Simulation summary

Calculations on Hg3Te2Br2 [I213] with r2SCAN+rVV10 yield a vibrational entropy (50 K) of 109.2 J/(mol K), a vibrational entropy (100 K) of 203.0 J/(mol K), a vibrational entropy (200 K) of 314.3 J/(mol K), a vibrational entropy (298 K) of 382.2 J/(mol K), a vibrational entropy (600 K) of 503.3 J/(mol K) and a vibrational entropy (1000 K) of 592.2 J/(mol K).
With DFT-r2SCAN, we obtain for Ba2Ir4In13 [Cmc21] an energy above hull of 0.0 meV/atom, a cohesive energy of 3.78 eV/atom, a states at Fermi level of 0.29 per eV per atom, an unenhanced Sommerfeld coefficient of 12.9 mJ/(mol K²), a density of 9.30 g/cm³ and a formation energy with spin-orbit coupling of -0.422 eV/atom.